Computed values

tetragonal InAuPd2 in P4/mmm, no. 123 by r2SCAN-L -> volume of the conventional unit cell 68.21 Å³, number of formula units Z 1, volume per atom 17.05 Å³